TaMnCo₄ intermetallic (F4̄3m) | DFT (r2SCAN) (remark: metallic, and in good metals electrons carry most of the heat) | bulk over shear modulus: 2.41 | longitudinal sound speed: 5.39 km/s | transverse sound speed: 2.79 km/s | mean sound speed: 3.12 km/s | Debye temperature: 403 K | minimum lattice thermal conductivity: 1.1 W/(m K)
Ti₆Ga₂C (titanium gallium carbide) (P4/mmm) | DFT (r2SCAN) | bulk modulus: 136 GPa
Co4Ni (Immm) | DFT (r2SCAN) | elastic constant (C44): 152 GPa | elastic constant (C55): 38.7 GPa | elastic constant (C66): 147 GPa
Pd₆Cu₅Se (palladium copper selenide) (Immm) | DFT (r2SCAN) | colour CIELAB (L*): 81 | colour CIELAB (a*): 0.00 | colour CIELAB (b*): 5 | colour CIELAB (C*): 5